First-principles data

Q: What does r2SCAN give for NaBaSeF (space group P4/nmm)?
A: The unit cell volume (Z = 2) is 194.2 Å³.

Task: estimate the r2SCAN result for C1 Sn5 (space group P1̄).
Answer: volume of the conventional unit cell (Z = 2) 332.5 Å³

Q: What does PBEsol give for F2 O9 Pb2 Ti4 (space group C2/m)?
A: The cell volume V (Z = 2) is 419.1 Å³.

Task: estimate the r2SCAN result for Hf3 K4 N16 Ti9 (space group P1).
Answer: cell volume V 376.3 Å³ and number of formula units Z 1